First-principles data

Within r²SCAN+rVV10, La5PdBi2 in Pnma is found to have a net spin moment μ_S from a spin-orbit calculation of 1.28 μB per formula unit. Within r²SCAN, K3CeNp2O9 in Cm is found to have a net spin moment μ_S from a spin-orbit calculation of 0.90 μB per formula unit. Within r²SCAN+U, Tl2MgV3F12 in C2/m is found to have a net spin moment μ_S from a spin-orbit calculation of 7.00 μB per formula unit. Within r²SCAN+U, Rb2GaPu3O12 in C2/m is found to have a net spin moment μ_S from a spin-orbit calculation of 2.79 μB per formula unit. Within r²SCAN, Sc4AuGeC2 in P-6m2 is found to have a net spin moment μ_S from a spin-orbit calculation of 0.54 μB per formula unit. Within r²SCAN, Y3PtZn3 in Imm2 is found to have a net spin moment μ_S from a spin-orbit calculation of 0.38 μB per formula unit. Within r²SCAN+rVV10, La5CuBi3 in P63/mcm is found to have a net spin moment μ_S from a spin-orbit calculation of 2.49 μB per formula unit. La5AgBi3 in P63/mcm was studied in r²SCAN+rVV10, where its net spin moment μ_S from a spin-orbit calculation equals 1.81 μB per formula unit. Y10Bi3Sb3 in P-62m was studied in r²SCAN+rVV10, where its net spin moment μ_S from a spin-orbit calculation equals 2.68 μB per formula unit. Ba5PtSb2 in Pnma was studied in r²SCAN+rVV10, where its net spin moment μ_S from a spin-orbit calculation equals 0.26 μB per formula unit. Within r²SCAN+rVV10, La6AlSb2 in P-62m is found to have a net spin moment μ_S from a spin-orbit calculation of 6.24 μB per formula unit. Y6Ir2O in P21/c was studied in r²SCAN, where its net spin moment μ_S from a spin-orbit calculation equals 0.25 μB per formula unit.